DFT results

Q: What does PBEsol on HSE06 bands give for electrons in chalcopyrite AgAlSe2 in I-42d?
A: The maximum phonon energy is 48 meV.

Task: estimate the r²SCAN result for Ru5PdAl6 in #71.
Answer: maximum phonon energy 45 meV